We ran DFT-PBEsol on Al3GaAs4 with a thickness of 0.6 µm and a doping concentration of 1 × 10¹⁵ cm⁻³ and found that its formation energy relative to the binaries is 3.2 meV/atom. When −1.4%-strained AlIn3Sb4 is calculated with DFT-PBEsol, the formation energy relative to the binaries is 4.7 meV/atom.